{"compound": "YZrB4", "space_group": "No. 191", "method": "DFT-r2SCAN", "magnetic moment [μB/formula unit]": 0.00}
{"compound": "LaCuPb", "space_group": "F-43m", "method": "DFT-r2SCAN", "magnetic moment [μB/formula unit]": 0.00}
{"compound": "Ba2ZnOsO6", "space_group": "No. 225", "method": "DFT-r2SCAN", "magnetic moment [μB/formula unit]": 2.0}
{"compound": "La2AlRhO6", "space_group": "No. 14", "method": "r2SCAN+rVV10", "magnetic moment [μB/formula unit]": 0.00}
{"compound": "Ta2V4O9", "space_group": "P-3c1", "method": "DFT-r2SCAN", "magnetic moment [μB/formula unit]": 0.00}
{"compound": "Li2RuO3", "space_group": "C2/m", "method": "DFT-r2SCAN", "remark": "the magnetic order is undecided", "magnetic moment [μB/formula unit]": 0.00}
{"compound": "Rb3CaV2F9", "space_group": "No. 164", "method": "r2SCAN+U", "magnetic moment [μB/formula unit]": 0.00}
{"compound": "GeF2", "space_group": "P212121", "method": "r2SCAN+rVV10", "magnetic moment [μB/formula unit]": 0.00}
{"compound": "KCeCu2F8", "space_group": "No. 97", "method": "r2SCAN+U", "magnetic moment [μB/formula unit]": 1.00}
{"compound": "LaAgO2", "space_group": "No. 166", "method": "r2SCANh", "magnetic moment [μB/formula unit]": 0.00}
{"compound": "LiGaO2", "space_group": "No. 227", "method": "DFT-r2SCAN", "magnetic moment [μB/formula unit]": 0.00}
{"compound": "W9Tc11Zn3Si37", "space_group": "No. 75", "method": "DFT-r2SCAN", "magnetic moment [μB/formula unit]": 0.00}